DFT results

1. ZnZrO2Br2 in P4mm: PBE+D3(BJ) unit cell volume 107.1 Å³, number of formula units Z 1
2. Tl2HgSnSe4 in I-42m: r²SCAN unit cell volume (16 atoms) 464.0 Å³, volume per atom 29.00 Å³
3. RbNaCdO2 in C2/c: r²SCAN cell volume (Z = 4) 361.0 Å³
4. Sr8RhZn2 in C2/m: r2SCAN+rVV10 volume of the unit cell (Z = 2) 949.5 Å³, volume per atom 43.16 Å³
5. Be3Sb2P4 in P-1: r2SCAN+rVV10 volume of the conventional unit cell 697.7 Å³, number of atoms in the cell 36, volume per atom 19.38 Å³
6. LiFePO4 (lithium iron(II) phosphate) in Pnma: PBEsol unit cell volume (Z = 4) 285.0 Å³, volume per atom 10.18 Å³
7. Ba2Ag12Sb7 in P-3: r²SCAN cell volume 501.7 Å³, number of formula units Z 1, volume per atom 23.89 Å³
8. PbGeTe4 in I422: rMS-RPBEl unit-cell volume 368.9 Å³, number of atoms in the cell 12
9. SiHBr3 in P63: PET-OMAD-S+D3(BJ) (machine-learned potential) (remark: doubtful: it relaxed to a cell whose proportions differ from the given one's by over 8%) unit cell volume (Z = 2) 265.7 Å³
10. Ti3Pt2Ga in P4/mmm: PET-OMat-S (machine-learned potential) volume of the unit cell (Z = 1) 93.62 Å³
11. Rh4Sn3Pb5 in P-43m: AM05 unit cell volume 271.2 Å³, number of atoms in the cell 12, volume per atom 22.60 Å³
12. PrNi in Cmcm: PBE unit cell volume (Z = 4) 181.1 Å³